DFT results

crystal  symmetry  system  method  remark  result
C8H6N4  P-1, No. 2  -  r2SCAN+rVV10  -  energy above hull (E_hull) 307 meV per atom; cohesion energy 5.14 eV/atom; crystal density 1.48 g/cm^3
RbGeH2  C2, No. 5  -  PBEsol  -  hole effective mass (harmonic mean over directions) 1.786 mₑ
BaSrO8  C2, No. 5  -  LDA  -  DOS near E_F (about ±0.4 eV) 0.962 states/eV per atom; ΔE_mix vs. C2/c BaO4 and C2/c SrO4 9.333 meV per atom
TiNbVZn  P4mm  -  r2SCAN  -  intraband plasma frequency 3.02 eV; rms Fermi velocity ⟨v_F²⟩^(1/2) 2.33 ×10⁵ m/s; ρ_0λ product 13.7 ×10⁻¹⁶ Ω m²; smallest principal plasma frequency 2.69 eV; highest plasma frequency ω_p in any direction 3.17 eV; resistivity–mean free path product along the best axis 12.1 ×10⁻¹⁶ Ω m²
amorphous Al77Y23 oxide  -  -  r2SCAN+rVV10  a learned potential made the glass; this method failed its lab check; its conductivities tend to be low  Allen–Feldman thermal conductivity κ_AF at T = 600 K 1.42 W/m·K
FeRh5Zn2  I4/mmm, No. 139  -  r2SCAN  -  net magnetization 0.00 μB per atom
rutile germanium oxide  -  Sb at the Ge position, in the growth that favours it most  r2SCAN with HSE06 band edges  further charges may be stable  E_form at the VBM (q = +1) -1.96 eV; E_form at the VBM (q = 0) 1.76 eV
Sr2YF8  P-1  -  HSE06  -  high-frequency dielectric constant ε_∞ 2.49; n 1.58; optical birefringence 0.207; normal-incidence reflectivity from ε_∞ 0.050; electronic polarisability 12.0 Å³ per formula unit
MnFe3Co2Ni2  Amm2, No. 38  at 15 GPa  PBEsol+DMFT  -  maximum PM-phase persistent d-shell moment 1.435 μ_B; maximum instantaneous local moment of a d shell 2.338 μ_B; m*/m_band 2.609
Mn2FeAl  Imm2, No. 44  -  r2SCAN  -  shear modulus of elasticity 77 GPa; elastic modulus (E) 186 GPa
Y10Ga3Te3  P-62m, No. 189  -  r2SCAN  -  intraband plasma frequency 1.63 eV; rms Fermi velocity ⟨v_F²⟩^(1/2) 2.15 ×10⁵ m/s; ρ_0λ product 44.0 ×10⁻¹⁶ Ω m²; smallest principal plasma frequency 1.55 eV; highest plasma frequency ω_p in any direction 1.77 eV; resistivity–mean free path product along the best axis 41.9 ×10⁻¹⁶ Ω m²
Ga7AlO12  P-1  neutral Ga vacancy, site 2i at 0.41 0.41 0.8, Ga-rich  r2SCAN  -  formation energy without structural relaxation 10.29 eV; ΔM_tot 1 μ_B
Zr2RuZn2  I4/mmm  -  PBEsol  -  lowest optical phonon frequency at Γ (imaginary shown as negative) 64.53 cm⁻¹
SnGeSSe  R3m, No. 160  +3% biaxial strain in the (0001) plane  PET-OMAD-S (machine-learned potential)  -  mean atomic volume 23.2 Å3/atom
MgCd3Se3Te  P3m1  -  MACE-MPA-0 (machine-learned potential)  -  bulk modulus K 39 GPa
NdTl3  Pm-3m, No. 221  -  r2SCAN  -  Nd 5d orbital occupancy per atom 2.3; centroid of the occupied Nd 5d PDOS (E_F = 0) -1.97 eV; Tl 6s orbital occupancy per atom 1.4; centroid of the occupied Tl 6s PDOS (E_F = 0) -6.22 eV; Tl 6p orbital occupancy per atom 1.7; centroid of the occupied Tl 6p PDOS (E_F = 0) -2.57 eV
LiSbS2  C2/c  -  r2SCAN  -  bulk modulus K 31 GPa
Ti5Co3  P4/mmm  at 6 GPa  PBEsol  -  mean atomic volume 13.0 Å3/atom
Hf4GaSi3  Pmm2, No. 25  -  r2SCAN  -  electronic density of states at the Fermi level N(E_F) 0.36 per eV per atom
LaGdZn6Si3  P-6, No. 174  -  r2SCAN  -  E_form -0.45 eV/atom
CaAuGa2  Cmcm, No. 63  -  r2SCAN  -  lightness (L*) 79; CIE a* 0.00; b* coordinate in CIELAB colour space -2; C* 2
EuGaGe  P63/mmc  -  r2SCAN  -  elastic modulus c11 131 GPa; elastic modulus c12 34.8 GPa; elastic modulus c13 31.9 GPa; elastic modulus c33 67.3 GPa; elastic modulus c44 50.6 GPa
HfGeSi  Cmcm, No. 63  -  r2SCAN  -  N(E_F) including spin-orbit coupling 0.24 per eV per atom
Sc2FePt  Fm-3m, No. 225  Al at the Fe position, 1 in 8  vdW-DF2  -  DOS near E_F (about ±0.4 eV) 0.734 states/eV per atom; degree of spin polarisation around E_F -10.41 %; largest atomic spin magnetic moment 1.068 μ_B